Computed values

Dy3AlS6 in #36 by HSE06+D3 -> density 5.42 g/cm³, energy above competing phases 24 meV/atom
Rb3Y(BO3)2 in #164 by DFT-r2SCAN -> mean Bader charge (Rb) 0.84 e, mean Bader charge (Y) 2.29 e, mean Bader charge (B) 2.39 e, mean Bader charge (O) -1.60 e
AgAlGeO4 in I-4 by r2SCAN+rVV10 -> electrons' distance to the next band at their edge 4.73 eV, holes' least distance to the next band, among the states near their edge 0.61 eV, hole mass in the lightest direction 2.65 mₑ, hole mass in the heaviest direction 12.79 mₑ, distance from the holes' edge to the other spin's 0.00 eV, holes' distance to the next band at their edge 0.83 eV
CsZnP in P63/mmc by DFT-PBEsol -> bulk modulus 38 GPa
Ca2MnRh4As3 in P-4m2 by DFT-r2SCAN -> field gradient Vzz (Ca) 0.73 ×10²¹ V/m², field gradient's asymmetry (Ca) 0.78, quadrupole coupling size (Ca) 0.718 MHz, highest NQR line (Ca) 0.144 MHz, field gradient Vzz (Mn) 1.32 ×10²¹ V/m², field gradient's asymmetry (Mn) 0.00
Bi3SbTe6 in R-3m by r2SCAN+rVV10 -> shear modulus 19 GPa, Young's modulus 47 GPa
WCrPt6 in #123 by DFT-r2SCAN -> shear modulus 103 GPa, Young's modulus 273 GPa, Poisson ratio 0.32, density 19.3 g/cm³, hydrostatic bulk modulus 256 GPa, universal anisotropy index 0.56
Ca2IrSi in #160 by r2SCAN+rVV10 -> bulk modulus 40 GPa
NH4B11O16(OH)2 in #15 by r2SCAN+rVV10 -> hole density of states mass 8.0 m_e, effective density of valence states at 300 K 5.7e+20 per cm³, distance to the next valence band 0.00 eV
TlTmSe2 in #166 by r2SCAN+rVV10 -> electron density of states mass 2.6 m_e, effective density of conduction states at 300 K 1e+20 per cm³, distance to the next conduction band 0.14 eV, hole mass 0.28 m_e, hole density of states mass 0.32 m_e, effective density of valence states at 300 K 4.5e+18 per cm³
Cd7S4Se3 in R3m, neutral Se vacancy (site 3 of 3), 42-atom cell, from the pure elements by DFT-PBEsol -> defect formation energy 2.57 eV
SrCrSeO6 in #5 by r2SCAN and HSE06 (remark: signs depend on the cell's orientation) -> piezoelectric strain coefficient (d14) 13.3 pC/N, piezoelectric strain coefficient (d16) 17.9 pC/N, piezoelectric strain coefficient (d21) 0.1 pC/N, piezoelectric strain coefficient (d22) 1.0 pC/N, piezoelectric strain coefficient (d23) 0.7 pC/N, piezoelectric strain coefficient (d25) -1.0 pC/N
Sc3Co2NiSn3 in #189 by DFT-r2SCAN -> field gradient Vzz (Sn) 13.2 ×10²¹ V/m², field gradient's asymmetry (Sn) 0.81
YAgP2Se6 in #163 by r2SCAN and r2SCAN+rVV10 -> static permittivity 11.3
Ca3Ga2N4 in #15, (100) slab, top layer a half layer of Ca, then CaN by DFT-r2SCAN -> surface energy 1.12 J/m2
alpha-silicon nitride in #159, C on the N site (C_N) by the study of a defect in DD-RSH-CAM (with r2SCAN's lattice and size correction) -> defect's donor level by DD-RSH-CAM, below the conduction-band bottom 5.23 eV, defect's acceptor level by DD-RSH-CAM, above the valence-band top 3.36 eV, defect's deepest level by DD-RSH-CAM, from the nearer band edge 3.36 eV
C14H8Cl4K2O5 in #15 by r2SCAN+rVV10 -> energy of formation -0.54 eV/atom
calcium tin oxide in #14 by DFT-HSE06 -> electronic permittivity 3.60, refractive index 1.90, birefringence 0.052, reflectance below the gap 0.096, electronic polarisability 7.15 Å³ per formula unit
Cs3Rb2AgCl6 in #12 by DFT-HSE06 -> calculated least direct gap 4.70 eV, calculated band gap with spin-orbit coupling 4.67 eV
Ba2HfS4 in #139 by DFT-r2SCAN -> electronic permittivity by r2SCAN 6.15
CaZn2Al2 in Fmmm by DFT-HSE06 -> calculated band gap 0.00 eV
Zn3STeSe in Cc by DFT-HSE06 -> calculated band gap 2.29 eV
ordered Mg0.25Hg0.25Zn0.5S in #160, -1.2% biaxial strain parallel to (0001) by DFT (LDA) -> calculated band gap 0.79 eV
In3B2P4Sb in #160 by PET-OMat-S (machine-learned potential) -> energy of formation 0.10 eV/atom